Simulation summary

At the r2SCAN+rVV10 with HSE06 band edges level, O$_{Bi}$ in Ba$_{2}$MgBiSb (space group Cmc2$_{1}$) (in the growth that favours it most) shows a ΔH$_{f}$ (E$_{F}$ = E$_{VBM}$ + E$_{g}$/2) of 2.24 eV.
According to r2SCAN+rVV10, Ba6PtS5 (space group C2/m) (at 600 K) has a κ$_{L}$ of 1.7 W/mK, a lattice thermal conductivity κ$_{pure}$ of isotopically pure material of 1.7 W/mK, a phonon thermal conductivity for a grain size of 100 nm of 1.2 W/mK, a lattice component of thermal diffusivity of 1.4 mm²/s, a ρc_v of 1.26 MJ/(m³ K) and a heat-capacity-weighted anharmonic phonon linewidth as a percentage of frequency of 4.7.
At the r²SCAN level, ordered Cs$_{0.8}$Rb$_{0.2}$F (space group I4/m) shows a computed lowest direct bandgap of 6.24 eV.
At the r²SCAN level, Ba$_{5}$Ag$_{4}$Zn (space group P4/mmm) (remark: metallic, and in good metals electrons carry most of the heat) shows a B/G ratio of 2.03, a longitudinal sound velocity v$_{L}$ of 2.68 km/s, a transverse elastic wave velocity v$_{t}$ of 1.46 km/s, a mean acoustic wave velocity of 1.63 km/s, a Debye temperature of 150 K and an amorphous limit of the lattice thermal conductivity of 0.30 W/mK.
At the r²SCAN level, HfNbBi (space group C2/m) shows an ε$_{1}$ at 633 nm of 9.8 and an imaginary relative permittivity (2nk) at 633 nm of 23.
According to r²SCAN, Ca$_{2}$Ni$_{3}$PtGe$_{4}$ (space group P$\bar{4}$m2) has a minimum nickel–germanium bond distance d$_{min}$ of 2.35 Å, a minimum platinum–germanium bond distance d$_{min}$ of 2.48 Å and a minimum calcium–germanium bond distance d$_{min}$ of 3.11 Å.
At the HSE06 level, K3Y2PuSe6 (space group C2/m) shows a computed lowest direct bandgap of 2.77 eV.
At the r2SCAN+U level, NaBi2MnO6 (space group R3) shows a minimum manganese–oxygen bond distance d$_{min}$ of 1.90 Å, a minimum sodium–oxygen bond distance d$_{min}$ of 2.22 Å and a minimum bismuth–oxygen bond distance d$_{min}$ of 2.27 Å.
According to r²SCAN, Li$_{2}$BaP$_{4}$ (space group Fddd) has a K$_{0}$ of 45 GPa.
At the r²SCAN level, IrPd$_{2}$Al$_{2}$ (space group Cmmm) shows a plasma frequency of 5.41 eV, a root-mean-square Fermi velocity of 9.91 ×10⁵ m/s, a ρ$_{0λ}$ product of 17.6 ×10⁻¹⁶ Ω m², a ħω_p,min of 5.12 eV, an ω$_{p}$,max of 5.69 eV and an electrical resistivity times electron mean free path (ρ·λ) for transport along the best axis of 15.3 ×10⁻¹⁶ Ω m².
At the r²SCAN level, the (0 0 1) facet of MnRhB$_{2}$ (space group P2$_{1}$/c) shows a surface energy of 1.71 J/m2.
At the r²SCAN level, Mg$_{4}$RhAu$_{2}$ (space group R$\bar{3}$m) shows an ε$_{1}$ at 633 nm of -9.4 and an imaginary relative permittivity (2nk) at 633 nm of 19.